{"compound": "K2LiLuSb2", "space_group": "Ibam, #72", "method": "r2SCAN+rVV10", "field gradient Vzz (Sb) [×10²¹ V/m²]": 10.2, "field gradient's asymmetry (Sb)": 0.11, "quadrupole coupling size (Sb) [MHz]": 134, "highest NQR line (Sb) [MHz]": 40.1}
{"compound": "PdPtSe2", "space_group": "Pmmm", "method": "MS-PBEl", "volume [Å³/atom]": 22}
{"compound": "Ta6FeGa2", "space_group": "P-62m", "method": "r2SCAN", "nearest neighbours (Ta–Fe) [Å]": 2.46, "nearest neighbours (Ta–Ga) [Å]": 2.74}
{"compound": "BaRh2SnGe", "space_group": "I4mm, #107", "method": "r2SCAN", "mean Bader basin volume (Ba) [Å³]": 26.6, "mean Bader basin volume (Rh) [Å³]": 21.0, "mean Bader basin volume (Sn) [Å³]": 25.8, "mean Bader basin volume (Ge) [Å³]": 20.1}
{"compound": "Cu2CdSnTe3Se", "space_group": "I-42m, #121", "system": "statistically disordered mixed crystal", "method": "r2SCAN+rVV10", "mixing energy [meV/atom]": 9.2, "interaction parameter [eV per shared site]": 0.098, "density [g/cm³]": 6.02, "volume above Vegard's law [%]": 0.0}
{"compound": "I-42d ZnSiAs2(100) on P-4m2 Si3Ge(110) [diamond structure (100)], fit 3", "method": "r2SCAN+rVV10", "remark": "not checked against measurements", "valence offset (film less substrate) [eV]": 0.06, "conduction offset (film less substrate) [eV]": 0.93}
{"compound": "YGeBi", "space_group": "Cmcm, #63", "system": "neutral Y-on-Bi antisite defect, 30-atom simulation cell", "method": "LDA", "density of states within about 0.4 eV of the Fermi level [states/eV per atom]": 0.423}
{"compound": "Y4HfN5", "space_group": "I4", "method": "r2SCAN", "electrons per atom (filled shells, Y 4d)": 1.5, "band centre from the Fermi level (filled shells, Y 4d) [eV]": -3.78, "electrons per atom (filled shells, Hf 5d)": 2.1, "band centre from the Fermi level (filled shells, Hf 5d) [eV]": -4.15, "electrons per atom (filled shells, N 2p)": 4.2, "band centre from the Fermi level (filled shells, N 2p) [eV]": -3.81}
{"compound": "PdPtBi2", "space_group": "P-3m1, #164", "method": "r2SCAN", "states at the Fermi level [per eV per atom]": 0.50}
{"compound": "LaYSe3", "space_group": "Pnma, #62", "method": "r2SCAN+rVV10", "electron effective mass [m_e]": 0.44}
{"compound": "La2PdScO6", "space_group": "C2/m, #12", "method": "r2SCAN", "electron mass (at 8° from the normal to the bc plane) [m_e]": 2.4, "electron mass (at 8° from c) [m_e]": 3.0, "electron mass (along b) [m_e]": 3.1}
{"compound": "Zn2OS", "space_group": "I-42d", "system": "N on S's site", "method": "r2SCAN with HSE06 band edges", "unpaired electrons (charge +2)": 1, "unpaired electrons (charge +1)": 0.00, "unpaired electrons (charge 0)": 1, "unpaired electrons (charge -1)": 0.00}
{"compound": "SnTeS4", "space_group": "C2/m, #12", "method": "HSE06+D3", "lowest optical phonon at the zone centre (negative if imaginary) [cm⁻¹]": -90.59}
{"compound": "YbHgO2", "space_group": "R-3m, #166", "method": "r2SCAN", "plasma frequency [eV]": 2.02, "rms Fermi velocity [×10⁵ m/s]": 2.74, "resistivity times mean free path [×10⁻¹⁶ Ω m²]": 35.8, "lowest plasma frequency [eV]": 1.06, "highest plasma frequency [eV]": 2.35, "resistivity times mean free path along best axis [×10⁻¹⁶ Ω m²]": 26.6}
{"compound": "Li26AgBi9", "space_group": "P63/mcm, #193", "method": "r2SCAN+rVV10", "formation energy [eV/atom]": -0.6}
{"compound": "Rb2Hf3OF12", "space_group": "R-3m, #166", "system": "at a temperature of 600 K", "method": "r2SCAN", "lattice thermal conductivity within one 100 nm grain (a) [W/(m K)]": 0.97, "lattice thermal conductivity within one 100 nm grain (b) [W/(m K)]": 0.97, "lattice thermal conductivity within one 100 nm grain (c) [W/(m K)]": 0.56}
{"compound": "InTa4Te8", "space_group": "F-43m", "method": "r2SCAN+rVV10", "field gradient Vzz (In) [×10²¹ V/m²]": 0.00, "field gradient Vzz (Ta) [×10²¹ V/m²]": 0.97, "field gradient's asymmetry (Ta)": 0.00, "quadrupole coupling size (Ta) [MHz]": 74.0, "highest NQR line (Ta) [MHz]": 15.9}
{"compound": "Sc2InN", "space_group": "R-3m, #166", "method": "r2SCAN", "volume [Å³/atom]": 17}
{"compound": "Sc4SnBiN2", "space_group": "P-6m2, #187", "method": "r2SCAN", "field gradient Vzz (Sn) [×10²¹ V/m²]": -37.4, "field gradient's asymmetry (Sn)": 0.00, "field gradient Vzz (Bi) [×10²¹ V/m²]": -66.9, "field gradient's asymmetry (Bi)": 0.00, "quadrupole coupling size (Bi) [MHz]": 683, "highest NQR line (Bi) [MHz]": 114}
{"compound": "ordered Hg0.25Cd0.75Te", "space_group": "P-43m, #215", "system": "interstitial Te, under the most favorable growth conditions for the defect", "method": "r2SCAN+rVV10 with HSE06 band edges", "formation energy with Fermi level at valence band top (charge +4) [eV]": 2.25, "formation energy with Fermi level at valence band top (charge +3) [eV]": 1.79, "formation energy with Fermi level at valence band top (charge +2) [eV]": 1.31, "formation energy with Fermi level at valence band top (charge +1) [eV]": 1.49, "formation energy with Fermi level at valence band top (charge 0) [eV]": 1.78}
{"compound": "rhombohedral Ni3Se2", "space_group": "R32", "method": "r2SCAN", "highest phonon frequency [cm-1]": 282, "mean phonon frequency [cm-1]": 187, "Debye temperature of the mean phonon frequency [K]": 358, "widest phonon gap [cm-1]": 0, "zero point energy [meV/atom]": 34.7, "isochoric specific heat at 298 K [J/(g K)]": 0.347}
{"compound": "Mg3Ni6Si2", "space_group": "Im-3m, #229", "method": "r2SCAN", "unscreened plasma energy of free electrons [eV]": 4.08, "lowest plasmon [eV]": 17.21, "plasmonic quality −ε1/ε2 at 633 nm": 0.41, "sunlight absorbed by an opaque piece [%]": 37, "daylight through a 10 nm film [%]": 27, "mean interband ε2 from 800 to 2500 nm": 37}
{"compound": "W3Mo4", "space_group": "I4/mmm", "method": "r2SCAN", "states at Fermi level with spin-orbit coupling [per eV per atom]": 0.52}
{"compound": "Ba6N3IBr2", "space_group": "P-3m1, #164", "method": "r2SCAN+rVV10 shifted to the HSE06 gap", "calculated onset above band gap [eV]": 0.52, "onset of direct absorption at 10 per μm [eV]": 2.96, "direct absorption at 589 nm [per μm]": 0.18, "efficiency of an ideal solar cell 0.5 μm thick by direct absorption [%]": 12.8}